Simulation summary

[hybrid DFT (HSE06)] Y2Cu2O5 (space group No. 34): Eg (HSE06) = 3.58 eV
[DFT (r2SCAN)] LiMn2GeN (space group No. 123): volume per atom = 12.1 Å³ per atom
[DFT (r2SCAN)] Ra2NiFeO6 (space group No. 166): density = 8.25 g/cm³, E_hull (compound itself excluded from the hull) = 23 meV atom⁻¹, atomisation energy per atom = 4.94 eV per atom
[DFT (PBE)] SrAgAs (space group No. 194): E_form = -0.80 eV per atom
[an independent-particle absorption spectrum (r2SCAN+rVV10, shifted to G0W0's gap)] Li3PO2S2 (space group No. 14), gap: G0W0, wavelength: 237, thickness: 500: computed offset of the absorption edge above Eg = 0.20 eV, refractive index n (λ = 237 nm) = 2.06, birefringence at a wavelength of 237 nm = 0.223
[r2SCAN+rVV10] RbBi2BrF6 (space group P-3m1): volume per atom = 17.5 Å³ per atom
[HSE06@PBE] zinc blende aluminium arsenide, [110] axis strained uniaxially by +3%: computed min. direct gap = 2.532 eV [experimental value: unstrained AlAs (F-43m): smallest direct gap = 3.13 eV (Γ point)]
[DFT (r2SCAN)] V3NiH8 (space group No. 221): E_form = -0.18 eV per atom